{"compound": "Ba₃MgZn", "space_group": "Cmcm", "method": "DFT-r2SCAN", "lightness in the CIE L*a*b* color space": 78, "a* value": -4, "CIELAB b* (+ yellow, − blue)": 2, "CIELAB chroma": 4}
{"compound": "CuPdSnY", "space_group": "F-43m", "method": "DFT-r2SCAN", "imaginary part of the interband dielectric function at 3 eV": 8.8, "imaginary part of the interband dielectric function at 5 eV": 9.6}
{"compound": "Cr₂NiS₄", "space_group": "Fd-3m", "method": "DFT-PBEsol", "remark": "doubtful", "average DOS within approximately ±0.4 eV of the Fermi level [states/eV per atom]": 0.524, "near-EF spin polarization [%]": 59.85, "maximum local spin moment [μ_B]": 2.377, "experiment": "Cr2NiS4 (monoclinic, C2/m): ordered moment 2 μB (for Cr, neutron diffraction)"}
{"compound": "Ba3CaRhO6", "space_group": "R-3c", "method": "PBEsol+U", "static dielectric constant ε0": 16.7}
{"compound": "orthorhombic Al₂Mo₃O₁₂(010) surface", "system": "4 O termination above Mo and 2 Mo, from the bulk band edges", "method": "DFT-HSE06", "E_vac − E_CBM [eV]": 5.78}
{"compound": "AsFrLi₂", "space_group": "Pmmn", "method": "DFT-HSE06", "theoretical energy gap [eV]": 0.98}
{"compound": "CdGa₂Zr", "space_group": "P4/mmm", "method": "vdW-DF2", "remark": "doubtful", "Fermi-surface average of vF [10⁵ m/s]": 6.603}
{"compound": "ilmenite-type O₃SnTi", "system": "Sb_Sn", "method": "DFT-HSE06", "remark": "further charges may be stable", "transition level ε(0/1+) measured from the VBM [eV]": 1.36, "transition level ε(0/1+) measured down from the CBM [eV]": 0.53}
{"compound": "amorphous Mg48Si37Ta15 oxide", "method": "DFT-r2SCAN", "remark": "a learned potential made the glass", "energy of formation per atom [eV per atom]": -2.932}
{"compound": "CdSnAs₂(100) (I-42d)/InAs(100) (F-43m), coincidence cell 3", "method": "r²SCAN+rVV10", "min. cross-interface atomic distance [Å]": 2.58}
{"compound": "BaCuP₃Si₂", "space_group": "P2₁/m", "system": "O_P, Wyckoff position 4f (0.38, 0.55, 0.25), growth conditions most favorable for the defect", "method": "r²SCAN with HSE06 band edges", "formation energy with the Fermi level at midgap [eV]": 1.97}
{"compound": "Mn₅O₁₂Ti", "space_group": "C2/m", "method": "r²SCAN+U+rVV10", "principal component of the electric field gradient at the titanium site [×10²¹ V/m²]": 5.31, "(Vxx − Vyy)/Vzz at the Ti site": 0.00, "absolute value of eQV_zz/h at the titanium nucleus [MHz]": 31.7, "highest Ti NQR frequency [MHz]": 6.80}
{"compound": "Ti5Si3", "space_group": "P63/mcm", "system": "dilute Ta solute", "method": "DFT-r2SCAN", "remark": "it replaces Ti", "solution enthalpy at the solid solubility limit [eV]": 0.07, "change in volume on solute incorporation [Å³ per solute atom]": -0.2}
{"compound": "Mo₂RuSe₄", "space_group": "P-1", "system": "hole carriers", "method": "r²SCAN + SOC", "remark": "The undoped crystal's own electrons and holes change the coefficient by 10 μV/K or more up to 10¹⁸ per cm³ at 600 K and up to 10¹⁹ at 900 K, and the second set's often at heavier doping and lower temperature too. Those values, of which some even have their sign reversed, hang on the gap, and on giving electrons and holes the same relaxation time. r2SCAN usually makes a gap too narrow. HSE06 gives these bands a gap of 0.85 eV", "maximum PF/τ at room temperature [×10¹⁰ W/(m K² s)]": 5.2, "maximum PF/τ at 600 K [×10¹⁰ W/(m K² s)]": 14, "maximum PF/τ at 900 K [×10¹⁰ W/(m K² s)]": 23}
{"compound": "KNa2Tl3F6", "space_group": "C2/m", "method": "DFT-r2SCAN", "electron mass parallel to the b-axis [mₑ]": 0.31, "electron effective mass me* at 24° to [101] [mₑ]": 1.0, "electron effective mass me* at 18° to [10−1] [mₑ]": 12}
{"compound": "C10H11Cl5N2Re", "space_group": "P21/m", "method": "r²SCAN+rVV10", "formation energy from the elements [eV per atom]": -0.28}